monoclinic Ta₅VC₆ (C2/m, monoclinic) was studied in r2SCAN meta-GGA, where its second-order elastic constant C46 equals 40.6 GPa. Within r2SCAN+rVV10, trigonal PdTeSe (P3m1, trigonal) is found to have a second-order elastic constant C11 of 131 GPa, a second-order elastic constant C12 of 57.7 GPa, a second-order elastic constant C13 of 45.1 GPa, a second-order elastic constant C33 of 77.3 GPa, a second-order elastic constant C44 of 18.0 GPa and a second-order elastic constant C14 of -7.9 GPa. tetragonal Nb₇W (I4/mmm, tetragonal) was studied in r2SCAN meta-GGA, where its second-order elastic constant C11 equals 224 GPa, its second-order elastic constant C12 equals 196 GPa, its second-order elastic constant C13 equals 145 GPa, its second-order elastic constant C33 equals 273 GPa, its second-order elastic constant C44 equals 17.8 GPa and its second-order elastic constant C66 equals 62.5 GPa. orthorhombic SrY₂S₄ (Cmcm, orthorhombic) was studied in r2SCAN+rVV10, where its second-order elastic constant C11 equals 140 GPa, its second-order elastic constant C12 equals 43.5 GPa, its second-order elastic constant C13 equals 37.1 GPa, its second-order elastic constant C22 equals 108 GPa, its second-order elastic constant C23 equals 55.2 GPa and its second-order elastic constant C33 equals 106 GPa.